{"compound": "Al₂K₃As₃", "space_group": "P2₁/m", "method": "r2SCAN+rVV10 shifted to the HSE06 gap", "calculated absorption edge offset above E_g [eV]": 0.29, "photon energy at which the direct absorption coefficient reaches 10 μm⁻¹ [eV]": 2.56, "direct absorption coefficient at 589 nm [per μm]": 0.00, "limiting efficiency of a 0.5-micrometre-thick solar cell based on the direct absorption spectrum [%]": 13.7}
{"compound": "CuSrTeF", "space_group": "P4/nmm", "method": "r2SCAN shifted to the HSE06 gap", "calculated absorption edge offset above E_g [eV]": 0.38, "photon energy at which the direct absorption coefficient reaches 10 μm⁻¹ [eV]": 3.43, "direct absorption coefficient at 589 nm [per μm]": 0.00, "limiting efficiency of a 0.5-micrometre-thick solar cell based on the direct absorption spectrum [%]": 5.5}
{"compound": "NiMo2Re2S8", "space_group": "Imm2", "method": "r2SCAN shifted to the HSE06 gap", "calculated absorption edge offset above E_g [eV]": 0.06, "photon energy at which the direct absorption coefficient reaches 10 μm⁻¹ [eV]": 1.76, "direct absorption coefficient at 589 nm [per μm]": 12, "limiting efficiency of a 0.5-micrometre-thick solar cell based on the direct absorption spectrum [%]": 28.5}
{"compound": "PbAgH₂Cl₈", "space_group": "P1̄", "method": "r2SCAN+rVV10 shifted to the HSE06 gap", "calculated absorption edge offset above E_g [eV]": 0.03, "photon energy at which the direct absorption coefficient reaches 10 μm⁻¹ [eV]": 1.72, "direct absorption coefficient at 589 nm [per μm]": 0.15, "limiting efficiency of a 0.5-micrometre-thick solar cell based on the direct absorption spectrum [%]": 19.6}
{"compound": "CoSO₄F", "space_group": "P1̄", "method": "r2SCAN+U shifted to the HSE06 gap", "calculated absorption edge offset above E_g [eV]": 0.22, "photon energy at which the direct absorption coefficient reaches 10 μm⁻¹ [eV]": 3.03, "direct absorption coefficient at 589 nm [per μm]": 0.00, "limiting efficiency of a 0.5-micrometre-thick solar cell based on the direct absorption spectrum [%]": 6.8}
{"compound": "RbGaPH", "space_group": "P3m1", "method": "r2SCAN shifted to the HSE06 gap", "calculated absorption edge offset above E_g [eV]": 0.05, "photon energy at which the direct absorption coefficient reaches 10 μm⁻¹ [eV]": 2.99, "direct absorption coefficient at 589 nm [per μm]": 0.00, "limiting efficiency of a 0.5-micrometre-thick solar cell based on the direct absorption spectrum [%]": 10.4}
{"compound": "Ag₃SBr", "space_group": "Cmcm", "method": "r2SCAN shifted to the HSE06 gap", "calculated absorption edge offset above E_g [eV]": 0.17, "photon energy at which the direct absorption coefficient reaches 10 μm⁻¹ [eV]": 3.19, "direct absorption coefficient at 589 nm [per μm]": 2.6, "limiting efficiency of a 0.5-micrometre-thick solar cell based on the direct absorption spectrum [%]": 25.9}
{"compound": "Nb₆LiCl₁₉", "space_group": "Pmma", "method": "r2SCAN+rVV10 shifted to the HSE06 gap", "calculated absorption edge offset above E_g [eV]": 0.08, "photon energy at which the direct absorption coefficient reaches 10 μm⁻¹ [eV]": 1.98, "direct absorption coefficient at 589 nm [per μm]": 15, "limiting efficiency of a 0.5-micrometre-thick solar cell based on the direct absorption spectrum [%]": 22.8}
{"compound": "MnSr₄N₄", "space_group": "P1̄", "method": "r2SCAN shifted to the HSE06 gap", "calculated absorption edge offset above E_g [eV]": 0.23, "photon energy at which the direct absorption coefficient reaches 10 μm⁻¹ [eV]": 1.08, "direct absorption coefficient at 589 nm [per μm]": 17, "limiting efficiency of a 0.5-micrometre-thick solar cell based on the direct absorption spectrum [%]": 18.4}
{"compound": "Na4GaRh3S8", "space_group": "R-3m", "method": "r2SCAN shifted to the HSE06 gap", "calculated absorption edge offset above E_g [eV]": 0.21, "photon energy at which the direct absorption coefficient reaches 10 μm⁻¹ [eV]": 2.77, "direct absorption coefficient at 589 nm [per μm]": 0.00, "limiting efficiency of a 0.5-micrometre-thick solar cell based on the direct absorption spectrum [%]": 13.7}
{"compound": "BiRbO₃", "space_group": "R3̄", "method": "r2SCAN shifted to the HSE06 gap", "calculated absorption edge offset above E_g [eV]": 0.35, "photon energy at which the direct absorption coefficient reaches 10 μm⁻¹ [eV]": 3.24, "direct absorption coefficient at 589 nm [per μm]": 0.00, "limiting efficiency of a 0.5-micrometre-thick solar cell based on the direct absorption spectrum [%]": 6.3}
{"compound": "GeAs2", "space_group": "Pbam", "method": "r2SCAN+rVV10 shifted to the HSE06 gap", "calculated absorption edge offset above E_g [eV]": 0.21, "photon energy at which the direct absorption coefficient reaches 10 μm⁻¹ [eV]": 2.23, "direct absorption coefficient at 589 nm [per μm]": 9.2, "limiting efficiency of a 0.5-micrometre-thick solar cell based on the direct absorption spectrum [%]": 27.6}
{"compound": "In₂CaS₄", "space_group": "P4₁22", "method": "r2SCAN shifted to the HSE06 gap", "calculated absorption edge offset above E_g [eV]": 0.08, "photon energy at which the direct absorption coefficient reaches 10 μm⁻¹ [eV]": 3.26, "direct absorption coefficient at 589 nm [per μm]": 2.2, "limiting efficiency of a 0.5-micrometre-thick solar cell based on the direct absorption spectrum [%]": 21.5}
{"compound": "BiLaSe₃", "space_group": "P2₁/m", "method": "r2SCAN+rVV10 shifted to the HSE06 gap", "calculated absorption edge offset above E_g [eV]": 0.13, "photon energy at which the direct absorption coefficient reaches 10 μm⁻¹ [eV]": 2.18, "direct absorption coefficient at 589 nm [per μm]": 6.7, "limiting efficiency of a 0.5-micrometre-thick solar cell based on the direct absorption spectrum [%]": 28.3}
{"compound": "NpCoRbS₃", "space_group": "P2₁/m", "method": "r2SCAN+rVV10 shifted to the HSE06 gap", "calculated absorption edge offset above E_g [eV]": 0.07, "photon energy at which the direct absorption coefficient reaches 10 μm⁻¹ [eV]": 0.93, "direct absorption coefficient at 589 nm [per μm]": 14, "limiting efficiency of a 0.5-micrometre-thick solar cell based on the direct absorption spectrum [%]": 25.8}
{"compound": "InBiS₂", "space_group": "P2₁/m", "method": "r2SCAN shifted to the HSE06 gap + SOC", "calculated absorption edge offset above E_g [eV]": 0.10, "photon energy at which the direct absorption coefficient reaches 10 μm⁻¹ [eV]": 1.33, "direct absorption coefficient at 589 nm [per μm]": 26, "limiting efficiency of a 0.5-micrometre-thick solar cell based on the direct absorption spectrum [%]": 17.7}